Simulation summary

PET-OMat-S (machine-learned potential) gives WBeO4 (F-43m) a frequency of the lowest Γ-point optical mode (negative values denote imaginary frequencies) of 45.54 cm⁻¹.